Computed values

wadeite (K₂ZrSi₃O₉), point defect Al_Zr, at the chemical potential limit most favorable to the defect; r2SCAN with HSE06 band edges (remark: further charges may be stable); E_form at the VBM (q = +2) 2.45 eV; E_form at the VBM (q = 0) 1.52 eV; E_form at the VBM (q = -1) 3.68 eV
CaCu₈Sb₄ (space group I4/m); r2SCAN; N(E_F) 0.29 per eV per atom